## Ag3NbSe2S2 in Cmm2, #35, holes
r2SCAN + SOC results
max. power factor/τ (Seebeck magnitude ≥ 100 μV/K, T = 300 K): 15 ×10¹⁰ W/(m K² s)

## Pt4SeS3 in P-4m2, #115, holes
HSE06 + SOC results
max. power factor/τ (Seebeck magnitude ≥ 100 μV/K, T = 300 K): 23 ×10¹⁰ W/(m K² s)

## CsAu3Se2 in P-3m1, #164, electrons
HSE06 + SOC results
max. power factor/τ (Seebeck magnitude ≥ 100 μV/K, T = 300 K): 12 ×10¹⁰ W/(m K² s)

## AgRhF4 in P21/c, electrons
HSE06 + SOC results
peak τ-scaled power factor σS²/τ at 300 K: 9.3 ×10¹⁰ W/(m K² s)
peak τ-scaled power factor σS²/τ at 600 K: 19 ×10¹⁰ W/(m K² s)
peak τ-scaled power factor σS²/τ at 900 K: 29 ×10¹⁰ W/(m K² s)

## Ba3SrS4 in Cmmm, #65, holes
r2SCAN + SOC results
peak τ-scaled power factor σS²/τ at 300 K: 27 ×10¹⁰ W/(m K² s)
peak τ-scaled power factor σS²/τ at 600 K: 64 ×10¹⁰ W/(m K² s)
peak τ-scaled power factor σS²/τ at 900 K: 84 ×10¹⁰ W/(m K² s)

## calcium phosphide in C2/m, #12, electrons
HSE06 + SOC results
peak τ-scaled power factor σS²/τ at 300 K: 17 ×10¹⁰ W/(m K² s)
peak τ-scaled power factor σS²/τ at 600 K: 36 ×10¹⁰ W/(m K² s)
peak τ-scaled power factor σS²/τ at 900 K: 48 ×10¹⁰ W/(m K² s)

## α-selenium dioxide, electrons
r2SCAN + SOC results
peak τ-scaled power factor σS²/τ at 300 K: 11 ×10¹⁰ W/(m K² s)
peak τ-scaled power factor σS²/τ at 600 K: 21 ×10¹⁰ W/(m K² s)
peak τ-scaled power factor σS²/τ at 900 K: 31 ×10¹⁰ W/(m K² s)

## Ag6SiO4(SeO4) in I41/amd, #141, holes
HSE06 + SOC results
peak τ-scaled power factor σS²/τ at 300 K: 4.3 ×10¹⁰ W/(m K² s)
peak τ-scaled power factor σS²/τ at 600 K: 9.4 ×10¹⁰ W/(m K² s)
peak τ-scaled power factor σS²/τ at 900 K: 12 ×10¹⁰ W/(m K² s)

## CsSb(PO4)2 in P-3, #147, holes
r2SCAN + SOC results
peak τ-scaled power factor σS²/τ at 300 K: 15 ×10¹⁰ W/(m K² s)
peak τ-scaled power factor σS²/τ at 600 K: 17 ×10¹⁰ W/(m K² s)

## Ba2Ta6O15(TeO3)2 in C2/m, #12, holes
r2SCAN + SOC results
peak τ-scaled power factor σS²/τ at 300 K: 12 ×10¹⁰ W/(m K² s)
peak τ-scaled power factor σS²/τ at 600 K: 19 ×10¹⁰ W/(m K² s)
peak τ-scaled power factor σS²/τ at 900 K: 20 ×10¹⁰ W/(m K² s)

## ZnAlON in Pmc21, #26, holes
r2SCAN + SOC results
peak τ-scaled power factor σS²/τ at 300 K: 17 ×10¹⁰ W/(m K² s)
peak τ-scaled power factor σS²/τ at 600 K: 39 ×10¹⁰ W/(m K² s)
peak τ-scaled power factor σS²/τ at 900 K: 67 ×10¹⁰ W/(m K² s)

## Sr4OF6 in P42/nmc, #137, electrons
r2SCAN + SOC results
peak τ-scaled power factor σS²/τ at 300 K: 3.1 ×10¹⁰ W/(m K² s)
peak τ-scaled power factor σS²/τ at 600 K: 8.6 ×10¹⁰ W/(m K² s)
peak τ-scaled power factor σS²/τ at 900 K: 15 ×10¹⁰ W/(m K² s)

## BaY2PdO5 in P4/mbm, #127, electrons
HSE06 + SOC results
peak τ-scaled power factor σS²/τ at 300 K: 18 ×10¹⁰ W/(m K² s)
peak τ-scaled power factor σS²/τ at 600 K: 24 ×10¹⁰ W/(m K² s)
peak τ-scaled power factor σS²/τ at 900 K: 24 ×10¹⁰ W/(m K² s)

## BaYF5 in C2/c, #15, electrons
HSE06 + SOC results
peak τ-scaled power factor σS²/τ at 300 K: 11 ×10¹⁰ W/(m K² s)
peak τ-scaled power factor σS²/τ at 600 K: 21 ×10¹⁰ W/(m K² s)
peak τ-scaled power factor σS²/τ at 900 K: 27 ×10¹⁰ W/(m K² s)

## Sr2CaSnSe4 in P2/m, #10, electrons
HSE06 + SOC results
max. power factor/τ (Seebeck magnitude ≥ 100 μV/K, T = 300 K): 14 ×10¹⁰ W/(m K² s)

## K3NO4 in Pnma, holes
r2SCAN + SOC results
remark: The holes are so heavy that they may hop rather than move in bands, which the calculation assumes
peak τ-scaled power factor σS²/τ at 300 K: 7.6 ×10¹⁰ W/(m K² s)
peak τ-scaled power factor σS²/τ at 600 K: 6.4 ×10¹⁰ W/(m K² s)
peak τ-scaled power factor σS²/τ at 900 K: 5.4 ×10¹⁰ W/(m K² s)

## MgGa2TeO6 in C2/c, holes
r2SCAN + SOC results
peak τ-scaled power factor σS²/τ at 300 K: 19 ×10¹⁰ W/(m K² s)
peak τ-scaled power factor σS²/τ at 600 K: 24 ×10¹⁰ W/(m K² s)
peak τ-scaled power factor σS²/τ at 900 K: 24 ×10¹⁰ W/(m K² s)

## SrLaGa3O7 in Cmm2, #35, holes
r2SCAN + SOC results
peak τ-scaled power factor σS²/τ at 300 K: 7.0 ×10¹⁰ W/(m K² s)

## Zn4V2O9 in P21, #4, electrons
r2SCAN + SOC results
peak τ-scaled power factor σS²/τ at 300 K: 5.4 ×10¹⁰ W/(m K² s)
peak τ-scaled power factor σS²/τ at 600 K: 6.4 ×10¹⁰ W/(m K² s)
peak τ-scaled power factor σS²/τ at 900 K: 6.2 ×10¹⁰ W/(m K² s)

## CaSn4Se5 in Immm, #71, holes
HSE06 + SOC results
peak τ-scaled power factor σS²/τ at 300 K: 5.2 ×10¹⁰ W/(m K² s)
peak τ-scaled power factor σS²/τ at 600 K: 16 ×10¹⁰ W/(m K² s)
peak τ-scaled power factor σS²/τ at 900 K: 32 ×10¹⁰ W/(m K² s)

## CdAlSbTe in R3m, electrons
r2SCAN + SOC results
max. power factor/τ (Seebeck magnitude ≥ 100 μV/K, T = 300 K): 8.9 ×10¹⁰ W/(m K² s)
max. power factor/τ (Seebeck magnitude ≥ 100 μV/K, T = 600 K): 45 ×10¹⁰ W/(m K² s)

## AsS2 in P-1, #2, electrons
r2SCAN + SOC results
peak τ-scaled power factor σS²/τ at 300 K: 19 ×10¹⁰ W/(m K² s)
peak τ-scaled power factor σS²/τ at 600 K: 44 ×10¹⁰ W/(m K² s)
peak τ-scaled power factor σS²/τ at 900 K: 67 ×10¹⁰ W/(m K² s)

## lead sesquioxide in Cmcm, #63, electrons
r2SCAN + SOC results
peak τ-scaled power factor σS²/τ at 300 K: 2.9 ×10¹⁰ W/(m K² s)
peak τ-scaled power factor σS²/τ at 900 K: 15 ×10¹⁰ W/(m K² s)

## HfSnO4 in I41md, #109, electrons
HSE06 + SOC results
peak τ-scaled power factor σS²/τ at 300 K: 2.5 ×10¹⁰ W/(m K² s)
peak τ-scaled power factor σS²/τ at 600 K: 6.8 ×10¹⁰ W/(m K² s)
peak τ-scaled power factor σS²/τ at 900 K: 12 ×10¹⁰ W/(m K² s)

## Ca2ZnWN4 in Pmn21, electrons
r2SCAN + SOC results
peak τ-scaled power factor σS²/τ at 300 K: 8.5 ×10¹⁰ W/(m K² s)
peak τ-scaled power factor σS²/τ at 600 K: 19 ×10¹⁰ W/(m K² s)
peak τ-scaled power factor σS²/τ at 900 K: 29 ×10¹⁰ W/(m K² s)

## LaAlTe2 in Pm, #6, electrons
HSE06 + SOC results
max. power factor/τ (Seebeck magnitude ≥ 100 μV/K, T = 300 K): 5.3 ×10¹⁰ W/(m K² s)
max. power factor/τ (Seebeck magnitude ≥ 100 μV/K, T = 600 K): 34 ×10¹⁰ W/(m K² s)

## Bi3O4Cl in C2/c, electrons
r2SCAN + SOC results
peak τ-scaled power factor σS²/τ at 300 K: 4.5 ×10¹⁰ W/(m K² s)
peak τ-scaled power factor σS²/τ at 600 K: 9.1 ×10¹⁰ W/(m K² s)
peak τ-scaled power factor σS²/τ at 900 K: 13 ×10¹⁰ W/(m K² s)

## Cd3Te2S in P3m1, #156, holes
r2SCAN + SOC results
remark: The undoped crystal's own electrons and holes change the coefficient by 10 μV/K or more up to 10¹⁸ per cm³ at 600 K and up to 10¹⁹ at 900 K, and the second set's often at heavier doping and lower temperature too. Those values, of which some even have their sign reversed, hang on the gap, and on giving electrons and holes the same relaxation time. r2SCAN usually makes a gap too narrow. HSE06 gives these bands a gap of 0.70 eV
max. power factor/τ (Seebeck magnitude ≥ 100 μV/K, T = 600 K): 7.2 ×10¹⁰ W/(m K² s)
max. power factor/τ (Seebeck magnitude ≥ 100 μV/K, T = 900 K): 15 ×10¹⁰ W/(m K² s)

## Pb2PdBr6 in P21/c, #14, holes
HSE06 + SOC results
peak τ-scaled power factor σS²/τ at 300 K: 7.2 ×10¹⁰ W/(m K² s)
peak τ-scaled power factor σS²/τ at 600 K: 9.5 ×10¹⁰ W/(m K² s)
peak τ-scaled power factor σS²/τ at 900 K: 10 ×10¹⁰ W/(m K² s)

## γ-dicalcium silicate, electrons
HSE06 + SOC results
peak τ-scaled power factor σS²/τ at 300 K: 3.0 ×10¹⁰ W/(m K² s)
peak τ-scaled power factor σS²/τ at 600 K: 8.4 ×10¹⁰ W/(m K² s)
peak τ-scaled power factor σS²/τ at 900 K: 15 ×10¹⁰ W/(m K² s)

## Ruddlesden–Popper Ba3Hf2S7 in I4/mmm, #139, electrons
HSE06 + SOC results
max. power factor/τ (Seebeck magnitude ≥ 100 μV/K, T = 300 K): 5.4 ×10¹⁰ W/(m K² s)

## Ba2HfZrS6 in Fm-3m, #225, electrons
r2SCAN + SOC results
remark: The undoped crystal's own electrons and holes change the coefficient by 10 μV/K or more up to 10¹⁸ per cm³ at 900 K, and the second set's often at heavier doping and lower temperature too. Those values hang on the gap, and on giving electrons and holes the same relaxation time. r2SCAN usually makes a gap too narrow. HSE06 gives these bands a gap of 1.25 eV
peak τ-scaled power factor σS²/τ at 300 K: 15 ×10¹⁰ W/(m K² s)
peak τ-scaled power factor σS²/τ at 600 K: 45 ×10¹⁰ W/(m K² s)
peak τ-scaled power factor σS²/τ at 900 K: 74 ×10¹⁰ W/(m K² s)